Simulation summary

DFT (r2SCAN) run on Ca3HfN6Zr2 in C2/m, no. 12, at 600 K finished: intragranular κ_lat along the a axis (grain size 100 nm) = 2.7 W m-1 K-1, b-axis lattice thermal conductivity of a single 100 nm grain = 4.5 W m-1 K-1, κL along c in a single 100 nm grain = 2.6 W m-1 K-1
DFT (LDA) run on stannite CdCu2GeTe4, +1.6% uniaxial strain along [001] finished: strain energy per atom = 0.873 meV atom⁻¹, axial stress under uniaxial loading (tensile positive) = 0.627 GPa
r2SCAN+rVV10 run on tetragonal MgAs4(101) grown on orthorhombic LaAsTe(100) finished: work of separation = 1.02 J/m2, shortest interfacial contact distance = 2.37 Å, potential step due to the interface dipole = 2.05 eV
HSE06+D3 run on PtSSe3Zr in Pm, no. 6 finished: cell volume per atom = 22.6 Å³ per atom